1. 3R-In₂ZnS₄: r2SCAN+rVV10 and r2SCAN longitudinal piezoelectric e constant maximised over direction 1.09 C m⁻², maximum longitudinal piezoelectric strain constant 17.8 pC/N, highest shear-mode piezoelectric charge coefficient 13.9 pC/N, hydrostatic piezoelectric strain coefficient (magnitude) 15.7 pC/N, piezoelectric voltage constant g33 maximized over crystal orientation 141 mV m/N, largest squared thickness coupling factor 14.5 %
2. Nb₂Ca₂O₇ (Cmc2₁): DFT-r2SCAN longitudinal piezoelectric e constant maximised over direction 2.19 C m⁻², hydrostatic piezoelectric strain coefficient (magnitude) 3.6 pC/N, piezoelectric voltage constant g33 maximized over crystal orientation 76.4 mV m/N, largest squared thickness coupling factor 8.4 %, max. e31,f (clamped film) 3.91 C m⁻²
3. ordered Sn₀.₅Ge₀.₅Te (R3m): r2SCAN+rVV10 and r2SCAN longitudinal piezoelectric e constant maximised over direction 1.46 C m⁻², maximum longitudinal piezoelectric strain constant 63.9 pC/N, highest shear-mode piezoelectric charge coefficient 70.5 pC/N, hydrostatic piezoelectric strain coefficient (magnitude) 39.1 pC/N, piezoelectric voltage constant g33 maximized over crystal orientation 213 mV m/N, largest squared thickness coupling factor 26.7 %
4. TiFeCoAl (F-43m): DFT-r2SCAN longitudinal piezoelectric e constant maximised over direction 0.45 C m⁻², maximum longitudinal piezoelectric strain constant 1.5 pC/N, highest shear-mode piezoelectric charge coefficient 2.6 pC/N, hydrostatic piezoelectric strain coefficient (magnitude) 0.0 pC/N, piezoelectric voltage constant g33 maximized over crystal orientation 3.2 mV m/N, largest squared thickness coupling factor 0.1 %
5. Li3MnO4 (Pmn21): r2SCAN+U and HSE06 longitudinal piezoelectric e constant maximised over direction 0.80 C m⁻², maximum longitudinal piezoelectric strain constant 12.1 pC/N, highest shear-mode piezoelectric charge coefficient 14.9 pC/N, hydrostatic piezoelectric strain coefficient (magnitude) 1.3 pC/N, piezoelectric voltage constant g33 maximized over crystal orientation 151 mV m/N, largest squared thickness coupling factor 8.3 %
6. NbTaScO₆ (P4₂nm): r2SCAN and HSE06 longitudinal piezoelectric e constant maximised over direction 0.08 C m⁻², maximum longitudinal piezoelectric strain constant 0.9 pC/N, highest shear-mode piezoelectric charge coefficient 2.9 pC/N, hydrostatic piezoelectric strain coefficient (magnitude) 1.1 pC/N, piezoelectric voltage constant g33 maximized over crystal orientation 2.2 mV m/N, largest squared thickness coupling factor 0.0 %
7. Cr₄AlNiS₈ (F4̄3m): r2SCAN and HSE06 longitudinal piezoelectric e constant maximised over direction 0.07 C m⁻², maximum longitudinal piezoelectric strain constant 0.6 pC/N, highest shear-mode piezoelectric charge coefficient 1.1 pC/N, hydrostatic piezoelectric strain coefficient (magnitude) 0.0 pC/N, piezoelectric voltage constant g33 maximized over crystal orientation 6.9 mV m/N, largest squared thickness coupling factor 0.0 %
8. TlNaF₄ (P3₁21): DFT-r2SCAN longitudinal piezoelectric e constant maximised over direction 0.03 C m⁻², maximum longitudinal piezoelectric strain constant 0.7 pC/N, highest shear-mode piezoelectric charge coefficient 1.4 pC/N, hydrostatic piezoelectric strain coefficient (magnitude) 0.0 pC/N, piezoelectric voltage constant g33 maximized over crystal orientation 9.3 mV m/N, largest squared thickness coupling factor 0.0 %
9. AlLaTe₂ (Pm): r2SCAN+rVV10 and r2SCAN longitudinal piezoelectric e constant maximised over direction 0.60 C m⁻², maximum longitudinal piezoelectric strain constant 12.3 pC/N, highest shear-mode piezoelectric charge coefficient 17.4 pC/N, hydrostatic piezoelectric strain coefficient (magnitude) 3.2 pC/N, piezoelectric voltage constant g33 maximized over crystal orientation 63.7 mV m/N, largest squared thickness coupling factor 2.4 %
10. Bi₆Sr₄O₁₉ (I23): DFT-r2SCAN longitudinal piezoelectric e constant maximised over direction 0.46 C m⁻², maximum longitudinal piezoelectric strain constant 12.0 pC/N, highest shear-mode piezoelectric charge coefficient 20.7 pC/N, hydrostatic piezoelectric strain coefficient (magnitude) 0.0 pC/N, piezoelectric voltage constant g33 maximized over crystal orientation 90.4 mV m/N, largest squared thickness coupling factor 2.1 %
11. VNbMg₂O₆ (R3): r2SCAN+U and HSE06 longitudinal piezoelectric e constant maximised over direction 0.91 C m⁻², maximum longitudinal piezoelectric strain constant 4.2 pC/N, highest shear-mode piezoelectric charge coefficient 8.0 pC/N, hydrostatic piezoelectric strain coefficient (magnitude) 1.7 pC/N, piezoelectric voltage constant g33 maximized over crystal orientation 19.3 mV m/N, largest squared thickness coupling factor 1.4 %
12. AlPS₄ (I222): r2SCAN+rVV10 and r2SCAN longitudinal piezoelectric e constant maximised over direction 0.04 C m⁻², hydrostatic piezoelectric strain coefficient (magnitude) 0.0 pC/N, largest squared thickness coupling factor 0.2 %, square of the largest thickness-shear coupling factor k 1.3 %, max. e31,f (clamped film) 0.12 C m⁻², energy harvesting figure of merit in the optimum orientation 0.43 GPa